Formula, Space group, Functional, Remark, Result
ordered Hf0.5Ti0.5N, Pmmn, DFT (PBEsol), -, cell volume 83.30 Å³; number of atoms in the cell 8; volume per atom 10.41 Å³
Ta2Nb2CN3, Cm, PET-MAD-S 1.6 (machine-learned potential), -, cell volume 175.4 Å³; number of atoms in the cell 16
AgRuF6, F-43m, DFT (r2SCAN), -, cell volume V 482.9 Å³; number of formula units Z 4
BiAl3O6, R3, SevenNet-0+D3(BJ) (machine-learned potential), -, "conventional cell volume (hexagonal axes, Z = 3) 297.5 Å³"
CsTl2ZnF5, I4/mcm, DFT (r2SCAN), -, conventional cell volume (Z = 4) 705.6 Å³
Mg2YCo2, I4/mmm, MS0, -, unit cell volume 192.4 Å³; number of atoms in the cell 10
BaLu2Se3, P-3m1, DFT (PBEsol), -, unit cell volume (Z = 1) 149.4 Å³
NaInS2, R-3m, r²SCAN+rVV10, -, cell volume V (hexagonal axes) 247.9 Å³; number of atoms in the cell 12
NiB8, P-1, DFT (r2SCAN), -, unit-cell volume 552.2 Å³; number of formula units Z 8; volume per atom 7.670 Å³
RhPtAl2, P4/mmm, DFT (PBE), -, unit-cell volume 56.59 Å³; number of formula units Z 1
SrCrNiAs2, I-4m2, DFT (r2SCAN), -, unit-cell volume (10 atoms) 196.2 Å³
Ga2Al3AsSb4, Cm, DFT (r2SCAN), -, volume of the unit cell 558.9 Å³; number of atoms in the cell 20
ZnTe (zinc telluride), R3m, PBE+D4, -, unit cell volume (hexagonal axes) 859.2 Å³; number of atoms in the cell 30
SrSnF6, R-3, hybrid DFT (HSE06), -, volume of the conventional unit cell (hexagonal axes) 329.2 Å³; number of atoms in the cell 24
RbCu4Cl5, I-4, hybrid DFT (HSE06), -, cell volume (Z = 2) 470.2 Å³; volume per atom 23.51 Å³
LuScC3N6, Cm, DFT (r2SCAN), -, unit cell volume 254.1 Å³; number of atoms in the cell 22
Ca2YAgAsBr5, P-3m1, r²SCAN+rVV10, -, unit cell volume (Z = 2) 589.2 Å³
Mg2SnHg2Te5, R3m, MACE-MPA-0 (machine-learned potential), -, "conventional cell volume (hexagonal axes, Z = 3) 872.3 Å³"
Ca2LaBiO6, R-3, DFT (r2SCAN), -, "unit cell volume (hexagonal axes, Z = 3) 463.9 Å³"
Nb6C7, P-3m1, r²SCAN+rVV10, -, cell volume V (Z = 1) 146.4 Å³
CuCo2P2I2, F-43m, DFT (PBE), -, unit cell volume 1203 Å³; number of atoms in the cell 56; volume per atom 21.49 Å³
Cs3Bi (cesium bismuthide), Fm-3m, r²SCAN+rVV10, -, cell volume 783.2 Å³; number of formula units Z 4
SrMg7Hg8Zn16Se32, P-42m, HSEsol, -, cell volume V (64 atoms) 1603 Å³; volume per atom 25.04 Å³
GaHfSbO6, P321, r²SCAN+rVV10, -, unit-cell volume 297.3 Å³; number of formula units Z 3; volume per atom 11.01 Å³
Pd4Ni, C2/m, SOGGA, -, cell volume (10 atoms) 136.9 Å³
FeB2 (iron diboride), Pmmn, DFT (PBEsol), -, unit cell volume (6 atoms) 44.88 Å³
CrB-type HfPt, -, DFT (PBE), -, volume of the conventional unit cell 151.9 Å³; number of atoms in the cell 8; volume per atom 18.99 Å³
BaTeO3, P21/m, DFT (r2SCAN), -, volume of the conventional unit cell (Z = 2) 187.7 Å³
Ca4Mn3Zn, Pmm2, SevenNet-0 (machine-learned potential), doubtful: it relaxed to a cell whose proportions differ from the given one's by over 8%, cell volume (Z = 1) 217.4 Å³; volume per atom 27.17 Å³
TiRhIrIn, F-43m, DFT-LDA, -, volume of the conventional unit cell 241.2 Å³; number of atoms in the cell 16
MnGeCl4, C2/m, rVV10, -, unit cell volume (12 atoms) 292.4 Å³; volume per atom 24.37 Å³
KLuTa2O7, I-4m2, hybrid DFT (HSE06), -, cell volume 297.4 Å³; number of atoms in the cell 22